| Compound | Symmetry | Method | Result |
|---|---|---|---|
| Sc4HO3 | Pm-3m | r²SCAN | unit-cell volume 88.80 Å³; number of atoms in the cell 8; volume per atom 11.10 Å³ |
| Hf3ZrS8 | P2/m | PBE+D3(BJ) | unit-cell volume 259.8 Å³; number of atoms in the cell 12 |
| ZrSiO4 | I41/amd | SevenNet-l3i5 (machine-learned potential) | unit-cell volume 271.8 Å³; number of atoms in the cell 24 |
| TiMo4Ge3 | I4/mmm | HSE06 | unit-cell volume (Z = 2) 241.4 Å³ |
| YRu2BP | Cmcm | HSE06 | unit-cell volume 294.7 Å³; number of atoms in the cell 20 |
| BaBi2B2O7 | R32 | MS-PBEl | unit-cell volume (hexagonal axes, Z = 3) 536.6 Å³; volume per atom 14.90 Å³ |
| Hf3Cu2Zn4 | C2/m | r²SCAN | unit-cell volume (18 atoms) 287.8 Å³ |
| Mg3Ga2O6 | Pmc2_1 | r²SCAN | unit-cell volume 420.2 Å³; number of formula units Z 4; volume per atom 9.550 Å³ |
| KBOC | R3m | LAK | unit-cell volume (hexagonal axes) 774.6 Å³; number of formula units Z 3 |
| Cu2CdSiSe4 | I-42m | r²SCAN | unit-cell volume (Z = 2) 357.6 Å³; volume per atom 22.35 Å³ |
| GaAl3PSb3 | R3m | PET-MAD-S 1.6 (machine-learned potential) | unit-cell volume (hexagonal axes) 652.5 Å³; number of atoms in the cell 24; volume per atom 27.19 Å³ |
| ZnS2O7 | P21/c | r²SCAN | unit-cell volume 582.0 Å³; number of formula units Z 4; volume per atom 14.55 Å³ |
| KBaMnFeVO5(PO4) | C2/m | r²SCAN+U | unit-cell volume 907.8 Å³; number of formula units Z 4 |
| Ta3Au4 | I4/mmm | r²SCAN | unit-cell volume 244.0 Å³; number of formula units Z 2; volume per atom 17.43 Å³ |
| Ga4Al2O9 | P-3c1 | r²SCAN | unit-cell volume 277.8 Å³; number of atoms in the cell 30; volume per atom 9.260 Å³ |
| MnRhPt6 | I4/mmm | PBEsol | unit-cell volume 233.8 Å³; number of atoms in the cell 16; volume per atom 14.61 Å³ |